Simulation summary

## monoclinic ZnP₄ (space group P2₁/c)
r2SCAN results
remark: the crystal is unstable
ΔE for loss of Zn as a solid: 0.74 eV per Zn atom